First-principles data

[HISS+SOC] titanium tantalum nickel silicide TiTaNi2Si2 in Amm2: unit cell volume = 159.5 Å³, number of atoms in the cell = 12
[r2SCAN] Gd-Ir-Zn compound GdIr4Zn in P-6m2: cell volume = 102.2 Å³, number of atoms in the cell = 6
[PET-OMat-S (machine-learned potential)] Ir2ZnAl in I4/mmm: unit cell volume (8 atoms) = 110.6 Å³
[WC] Ta-Mo compound Ta5Mo in C2/m: cell volume = 208.0 Å³, number of atoms in the cell = 12